DFT results

According to r²SCAN, tetragonal Ag2Zn5Ga [I4mm] has a spectral extent of optical hyperbolicity of 0.00 eV and an average interband contribution to Im(ε) in the 800–2500 nm range of 71.

According to r²SCAN, tetragonal Au2Bi [I4/mmm] has a spectral extent of optical hyperbolicity of 0.00 eV and an average interband contribution to Im(ε) in the 800–2500 nm range of 37.

At the r²SCAN level, Y3Rh4Sn4 [Immm] shows a spectral extent of optical hyperbolicity of 0.00 eV and an average interband contribution to Im(ε) in the 800–2500 nm range of 36.

According to r²SCAN, orthorhombic Sr2Rh2Sn [Fdd2] has a spectral extent of optical hyperbolicity of 0.00 eV and an average interband contribution to Im(ε) in the 800–2500 nm range of 28.